{"formula": "MgInAlO4", "sg": "P4122", "xc": "r2SCAN", "isochoric specific heat at 298 K [J/(g K)]": 0.545}
{"formula": "Na2Cu2Si4O11", "sg": "P-1", "xc": "r2SCAN", "bulk over shear modulus": 1.84, "longitudinal sound speed [km/s]": 6.10, "transverse sound speed [km/s]": 3.42, "mean sound speed [km/s]": 3.81, "Debye temperature [K]": 472, "minimum lattice thermal conductivity [W/(m K)]": 1.3}
{"formula": "La4MgTe7", "sg": "No. 8", "xc": "HSE06", "calculated band gap [eV]": 0.86}
{"formula": "Y4CuZn2Ga", "sg": "No. 166", "case": "(11-20) surface plane, 4.9 Å slab", "xc": "HSE03", "work function [eV]": 3.34}
{"formula": "HfPd3", "sg": "No. 166", "xc": "r2SCAN", "reflectance (450 nm) [%]": 59, "reflectance (550 nm) [%]": 56, "reflectance (633 nm) [%]": 53, "reflectance (650 nm) [%]": 52}
{"formula": "Pb2PdCl6", "sg": "No. 14", "xc": "r2SCAN + SOC", "remark": "The undoped crystal's own electrons and holes change the coefficient by 10 μV/K or more up to 10¹⁸ per cm³ at 900 K, and the second set's often at heavier doping and lower temperature too. Those values hang on the gap, and on giving electrons and holes the same relaxation time. r2SCAN usually makes a gap too narrow. HSE06 gives these bands a gap of 2.83 eV", "undoped conductivity over relaxation time (900 K) [×10¹⁸ per Ω m s]": 0.00059}
{"formula": "MnZrS3", "sg": "No. 11", "xc": "r2SCAN", "remark": "without LO-TO splitting", "highest zone-center phonon frequency [cm⁻¹]": 362}
{"formula": "In2Ti2O7", "sg": "No. 12", "case": "Ti-on-In antisite", "xc": "r2SCAN with HSE06 band edges", "remark": "further charges may be stable", "unpaired electrons (charge +1)": 0.00, "unpaired electrons (charge 0)": 1}
{"formula": "SrHg2InBi", "sg": "No. 12", "case": "(010) in-plane biaxial strain of -1%", "xc": "PBEsol", "remark": "doubtful", "density of states within about 0.2 eV of the Fermi level [states/eV per atom]": 0.236}
{"formula": "La3Fe4Al2", "sg": "No. 12", "xc": "r2SCAN", "field gradient Vzz (Al) [×10²¹ V/m²]": 2.97, "field gradient's asymmetry (Al)": 0.48, "quadrupole coupling size (Al) [MHz]": 10.5, "highest NQR line (Al) [MHz]": 3.03}
{"formula": "ordered Sr1.5Ca0.5TcN3", "sg": "No. 164", "xc": "r2SCAN shifted to the HSE06 gap", "calculated onset above band gap [eV]": 0.31, "onset of direct absorption at 10 per μm [eV]": 3.72, "direct absorption at 589 nm [per μm]": 0.00, "efficiency of an ideal solar cell 0.5 μm thick by direct absorption [%]": 12.8}
{"formula": "ScNiCuAl", "sg": "No. 216", "xc": "r2SCAN", "formation energy [eV per atom]": -0.51}
{"formula": "Ba3NiO4", "sg": "No. 148", "xc": "r2SCAN+U", "shear modulus [GPa]": 34, "Young's modulus [GPa]": 90}
{"formula": "V5WRu4", "sg": "No. 123", "xc": "r2SCAN", "mean interband ε2 from 800 to 2500 nm": 44}
{"formula": "LuYO2(O2)", "sg": "No. 8", "case": "(100) surface plane, top layer O, then O and Lu, from the bulk band edges", "xc": "HSE06", "surface electron affinity [eV]": 1.44}
{"formula": "Hf2FeAl3", "sg": "No. 166", "xc": "r2SCAN", "shear modulus [GPa]": 99.5, "Young's modulus [GPa]": 238, "Poisson ratio": 0.20, "density [g/cm³]": 8.30, "hydrostatic bulk modulus [GPa]": 132, "universal anisotropy index": 0.00}
{"formula": "CdAsS2Br", "sg": "No. 12", "xc": "rMS-RPBEl", "remark": "doubtful: it relaxed to a cell whose proportions differ from the given one's by over 8%", "volume [Å³ per atom]": 28.1}
{"formula": "W2Mn3Co", "sg": "No. 166", "xc": "r2SCAN", "Curie Weiss temperature [K]": -1570}
{"formula": "Pb4HgS5", "sg": "No. 166", "xc": "PBEsol", "lowest optical phonon at the zone centre (negative if imaginary) [cm⁻¹]": 32.21}
{"formula": "ordered BeZn0.5Cd0.5Se2", "sg": "No. 6", "xc": "r2SCAN+D3(BJ)-ATM", "lowest optical phonon at the zone centre (negative if imaginary) [cm⁻¹]": 49.94, "mean electronic relative permittivity": 6.080, "long-wavelength refractive index (mean over directions)": 2.466}
{"formula": "Ir2AuSn4", "sg": "No. 166", "xc": "r2SCAN", "shear modulus [GPa]": 38.9, "Young's modulus [GPa]": 105, "Poisson ratio": 0.36, "density [g/cm³]": 11.8, "hydrostatic bulk modulus [GPa]": 121, "universal anisotropy index": 0.51}
{"formula": "Tb3Co7Be2", "sg": "R-3m", "xc": "r2SCAN", "remark": "4f moments left out", "largest atomic moment [μB]": 1.62, "magnetisation [T]": 0.00, "size of the spin polarisation at Fermi level [%]": 0.00, "lead of parallel spins over the best other order [meV per magnetic atom]": -5}
{"formula": "monoclinic hafnium oxide", "xc": "SCAN", "formation energy [eV per atom]": -3.78, "expt.": "formation enthalpy = -1144.7 kJ/mol (monoclinic, 298 K)"}
{"formula": "K5AuO2Se", "sg": "No. 123", "xc": "r2SCAN+rVV10", "bulk modulus [GPa]": 29}
{"formula": "Sc5As4Te", "sg": "No. 71", "case": "(010) surface plane", "xc": "r2SCAN", "work function [eV]": 3.79}
{"formula": "Ba2MnO4", "sg": "No. 62", "xc": "r2SCAN+U", "Neel temperature [K]": 6.9, "mean field temperature [K]": 20, "Curie Weiss temperature [K]": -19, "magnon bandwidth [meV]": 4.4, "fastest magnon speed [km/s]": 1.9, "slowest magnon speed [km/s]": 0.28}
{"formula": "K2VO(SO4)2", "sg": "Cc", "xc": "r2SCAN+U+rVV10", "density [g/cm³]": 2.88, "energy above competing phases [meV/atom]": 25}
{"formula": "LiSbP2S6", "sg": "No. 146", "xc": "r2SCAN", "net magnetic moment [μB per atom]": 0.00}
{"formula": "Zn2Fe3RhO8", "sg": "No. 166", "xc": "r2SCAN+U and HSE06", "static dielectric constant": 14.4}
{"formula": "In5GaAsPSb4", "sg": "No. 8", "case": "+1% strain along the [100] axis, no transverse cell relaxation", "xc": "r2SCAN", "energy relative to the unstrained cell [meV/atom]": 0.746, "uniaxial stress, positive in tension [GPa]": 0.758}
{"formula": "Ca3AlSb3", "sg": "Cmce", "xc": "HSE06", "calculated least direct gap [eV]": 0.94, "calculated band gap with spin-orbit coupling [eV]": 0.73, "calculated least direct gap with spin-orbit coupling [eV]": 0.73, "expt.": "Ca3AlSb3 (Pnma): band gap = 0.65 eV"}
{"formula": "Mg2Y6N", "sg": "No. 225", "xc": "HSE06", "remark": "without LO-TO splitting", "highest zone-center phonon frequency [cm⁻¹]": 320}